- Mo3Mn3B8 (No. 25): DFT-r2SCAN electrons per atom (filled shells, Mo 4d) 5.2, band centre from the Fermi level (filled shells, Mo 4d) -4.30 eV, electrons per atom (filled shells, Mn 3d) 5.7, band centre from the Fermi level (filled shells, Mn 3d) -2.88 eV, electrons per atom (filled shells, B 2p) 2.5, band centre from the Fermi level (filled shells, B 2p) -5.97 eV
- monoclinic HfO2 (P21/c), N on O's site next to Sc on Hf's site: DFT-r2SCAN metastable transition level above valence band (+1/0) 1.47 eV, metastable transition level above valence band (0/-1) 1.22 eV, metastable transition level above valence band (-1/-2) 1.30 eV